formula, space group, system, theory, change in total magnetic moment [μB]
Ba₂MnO₃, No. 15, "neutral O vacancy (VO), site 4e at 0 0.39 0.25, O-rich", r2SCAN+U, 0.0
GaMg₂N₄P, No. 31, "neutral Ga vacancy (VGa), Ga-rich", r2SCAN, 3
HP2-S₂Si, No. 14, "neutral Si vacancy (VSi), site 4e at 0.37 0.13 0.0, Si-rich", r2SCAN, 0.0
Ba₃NiO₄, No. 148, "neutral Ba vacancy (VBa), Ba-rich", r2SCAN+U, 2
ordered Mg₀.₂Cd₀.₈S, No. 160, "neutral Mg vacancy (VMg), Mg-rich", r2SCAN+rVV10, 0.0
Ge(SO4)2, C2/c, "neutral Ge vacancy, Ge-rich", r2SCAN+rVV10, 0.0
C₄N₆Zn, No. 62, "neutral C vacancy (VC), site 4c at 0.06 0.25 0.48, C-rich", r2SCAN+rVV10, 0.0
4H-S₂Sn, -, "neutral Sn vacancy (VSn), Sn-rich", r2SCAN+rVV10, 0.0